Calculated properties

| formula | symmetry | functional | remark | result |
|---|---|---|---|---|
| TiMoRu3Ni3 | #99 | PET-OMat-S (machine-learned potential) | - | shear modulus (Hill average) 105.6 GPa; Young's modulus (Hill average) 274.2 GPa; elastic constant C11 320.4 GPa; elastic constant C12 171.5 GPa; elastic constant C13 185.3 GPa; elastic constant C33 313.5 GPa |
| YHI2 | #160 | PET-OMat-S+D3(BJ) (machine-learned potential) | - | shear modulus (Hill average) 17.50 GPa; Young's modulus (Hill average) 43.82 GPa; Poisson's ratio (Hill average) 0.252 |
| ordered Cs2Cd0.5Zn0.5Ge | #12 | MACE-MPA-0 (machine-learned potential) | - | shear modulus (Hill average) 4.01 GPa; Young's modulus (Hill average) 10.69 GPa; Poisson's ratio (Hill average) 0.333; longitudinal speed of sound in a polycrystal 1.930 km/s; transverse speed of sound in a polycrystal 0.966 km/s; elastic Debye temperature 93.33 K |
| Mn3FeHg2Al2 | #69 | r²SCAN | doubtful | shear modulus (Hill average) 50.73 GPa; Young's modulus (Hill average) 129.7 GPa; Poisson's ratio (Hill average) 0.278; longitudinal speed of sound in a polycrystal 4.307 km/s; transverse speed of sound in a polycrystal 2.387 km/s; elastic Debye temperature 315.8 K |
| CuNi3V4O14 | #1 | r²SCAN | - | shear modulus (Hill average) 33.95 GPa; Young's modulus (Hill average) 91.08 GPa; largest spin moment on one atom 1.642 μB; energy of mixing from Cu2V2O7 and Ni2V2O7 in the C2/c structure 0.671 meV/atom; Poisson's ratio (Hill average) 0.342; longitudinal speed of sound in a polycrystal 6.056 km/s |
| TiZn2Si | #123 | PET-OMat-S (machine-learned potential) | - | shear modulus (Hill average) 66.67 GPa; Young's modulus (Hill average) 167.2 GPa; elastic constant C11 199.6 GPa; elastic constant C12 89.59 GPa; elastic constant C13 67.77 GPa; elastic constant C33 175.2 GPa |
| ScSe | P-6m2 | PET-OMAD-S (machine-learned potential) | - | shear modulus (Hill average) 57.56 GPa; Young's modulus (Hill average) 140.6 GPa; elastic constant C11 141.6 GPa; elastic constant C12 35.16 GPa; elastic constant C13 55.98 GPa; elastic constant C33 193.7 GPa |
| InGa2PSb2 | #8 | PET-OMAD-S (machine-learned potential) | - | shear modulus (Hill average) 25.52 GPa; Young's modulus (Hill average) 65.87 GPa; Poisson's ratio (Hill average) 0.291; Vickers hardness (empirical estimate) 3.853 GPa; longitudinal speed of sound in a polycrystal 4.005 km/s; transverse speed of sound in a polycrystal 2.175 km/s |
| Hf2WPt | #123 | PET-OMAD-S (machine-learned potential) | - | shear modulus (Hill average) 62.75 GPa; Young's modulus (Hill average) 168.4 GPa; elastic constant C11 239.4 GPa; elastic constant C12 168.3 GPa; elastic constant C13 131.1 GPa; elastic constant C33 261.6 GPa |
| MnFe3Ni2 | #12 | MACE-MPA-0 (machine-learned potential) | - | shear modulus (Hill average) 86.61 GPa; Young's modulus (Hill average) 218.3 GPa; Poisson's ratio (Hill average) 0.260; longitudinal speed of sound in a polycrystal 5.679 km/s; transverse speed of sound in a polycrystal 3.233 km/s; elastic Debye temperature 476.1 K |
| HfRuGe | Ima2 | PET-OMat-S (machine-learned potential) | - | shear modulus (Hill average) 90.83 GPa; Young's modulus (Hill average) 233.6 GPa; energy relative to the P-62m structure -14.42 meV/atom; Poisson's ratio (Hill average) 0.286; longitudinal speed of sound in a polycrystal 5.048 km/s; transverse speed of sound in a polycrystal 2.765 km/s |
| BaSrSn | #216 | LDA | - | shear modulus (Hill average) 11.93 GPa; Young's modulus (Hill average) 31.08 GPa; elastic constant C11 48.07 GPa; elastic constant C12 15.35 GPa; elastic constant C44 9.64 GPa |
| V3Mo3Ni2 | #155 | r²SCAN | doubtful | shear modulus (Hill average) 109.1 GPa; Young's modulus (Hill average) 283.1 GPa; highest zone-centre vibration of the computed cell 314.4 cm⁻¹; energy of mixing from V3Ni and Mo3Ni in the Pm-3n structure -24.94 meV/atom; Poisson's ratio (Hill average) 0.297; longitudinal speed of sound in a polycrystal 6.627 km/s |
| ordered BaZn2Al0.5Ga0.5Sn | #38 | PET-OMat-S (machine-learned potential) | - | shear modulus (Hill average) 22.44 GPa; Young's modulus (Hill average) 57.45 GPa; highest zone-centre vibration of the computed cell 237.0 cm⁻¹; energy of mixing from BaZn2AlSn and BaZn2GaSn in the I4mm structure 0.331 meV/atom; Poisson's ratio (Hill average) 0.280; longitudinal speed of sound in a polycrystal 3.546 km/s |
| Zr2SnS2Se4 | #156 | rVV10 | - | shear modulus (Hill average) 20.15 GPa; Young's modulus (Hill average) 50.86 GPa; elastic constant C11 110.3 GPa; elastic constant C12 26.48 GPa; elastic constant C13 12.51 GPa |
| FeMn3Pd3 | Cm | PET-OMat-S (machine-learned potential) | not the ground state | shear modulus (Hill average) 46.28 GPa; Young's modulus (Hill average) 123.0 GPa; Poisson's ratio (Hill average) 0.329; longitudinal speed of sound in a polycrystal 4.479 km/s; transverse speed of sound in a polycrystal 2.264 km/s; elastic Debye temperature 312.1 K |